## epsilon-Ag3Sn (space group Pmmn)
the RPA on the bulk modulus (on r2SCAN's orbitals) results
RPA bulk modulus: 97.8 GPa